Computed values

r2SCAN meta-GGA predicts that CoMoNbTi (Imm2) has a cell volume V (8 atoms) of 120.0 Å³.